{"compound": "Ni5Co2Si", "space_group": "#123", "method": "r2SCAN", "unit cell volume (Z = 1) [Å³]": 84.48}
{"compound": "WAl6O12", "space_group": "#148", "method": "r2SCAN", "cell volume (hexagonal axes, 57 atoms) [Å³]": 515.9}
{"compound": "NbS2", "space_group": "R-3m", "method": "rev-vdW-DF2", "cell volume V (hexagonal axes, Z = 3) [Å³]": 175.6}
{"compound": "Ruddlesden-Popper strontium orthotitanate", "method": "rev-vdW-DF2", "volume of the conventional unit cell [Å³]": 190.5, "number of atoms in the cell": 14}
{"compound": "Al3Ni4Li3O10", "space_group": "#6", "method": "r2SCAN+U", "unit cell volume [Å³]": 345.6, "number of formula units Z": 2, "volume per atom [Å³]": 8.640}
{"compound": "Ti2GeC MAX phase", "space_group": "P63/mmc", "method": "AM05", "unit cell volume (Z = 2) [Å³]": 103.6}
{"compound": "Cs2BaCl4", "space_group": "I4/mmm", "method": "HSE06", "conventional cell volume (Z = 2) [Å³]": 630.1}
{"compound": "BeIr2Li", "space_group": "#187", "method": "r2SCAN", "unit cell volume (Z = 1) [Å³]": 49.52, "volume per atom [Å³]": 12.38}
{"compound": "InBAsSb", "space_group": "#156", "method": "PBE+D3", "volume of the unit cell [Å³]": 92.16, "number of atoms in the cell": 4, "volume per atom [Å³]": 23.04}
{"compound": "SnCd5Se4Te2", "space_group": "#25", "method": "r2SCAN", "unit cell volume [Å³]": 310.6, "number of atoms in the cell": 12}
{"compound": "Nb3TaSi3Ge", "space_group": "#6", "method": "PBEsol", "unit-cell volume [Å³]": 128.1, "number of formula units Z": 1}
{"compound": "Pt2Sn2TaSe10", "space_group": "#12", "method": "rev-vdW-DF2", "cell volume [Å³]": 704.8, "number of atoms in the cell": 30}